r2SCAN+rVV10 run on melt-quenched amorphous Ge0.28Se0.39S0.33 (remark: a learned potential made the glass) finished: gravimetric density = 3.434 g/cm³, modulus of elasticity in tension = 12.853 GPa, average coordination number = 2.560, mean bond distance = 2.302 Å, energy of formation = -0.199 eV per atom
r2SCAN run on amorphous Co45B22Fe18Sc15 (remark: a learned potential made the glass) finished: specific mass = 6.67 g/cm³
r2SCAN run on Mo2WNb (space group Fm-3m, #225) finished: volumetric mass density = 12.03 g/cm³, mean distance to the closest neighbouring atom = 2.759 Å, unit-cell parameter a = 6.372 Å, average nearest-neighbor distance at the 8-coordinate Mo site = 2.759 Å
r2SCAN run on La3In5 (space group Cmcm) finished: volumetric mass density = 6.95 g/cm³